Simulation summary

Task: estimate the r2SCAN result for Mg2Al3B10 (space group P6/mmm, No. 191).
Answer: energy above hull 0.0 meV/atom, cohesive energy 5.23 eV/atom, states at Fermi level 0.09 per eV per atom, unenhanced Sommerfeld coefficient 3.0 mJ/(mol K²) and density 2.99 g/cm³

Task: estimate the PBEsol, harmonic, at constant volume result for Th2SeI2 (space group R-3m).
Answer: harmonic heat capacity at 298 K by PBEsol 121.0 J/(mol K)

Task: estimate the r2SCAN result for V6Mn5Ge (space group Immm).
Answer: energy above hull 39 meV/atom, cohesive energy 4.23 eV/atom, states at Fermi level 0.69 per eV per atom, unenhanced Sommerfeld coefficient 19.6 mJ/(mol K²) and density 6.62 g/cm³

Task: estimate the PBEsol+DMFT result for the Ti2GeN (11-20) surface (space group R-3m, No. 166) (4.5 Å slab).
Answer: electronic heat capacity coefficient γ 11.452 mJ/(mol K²)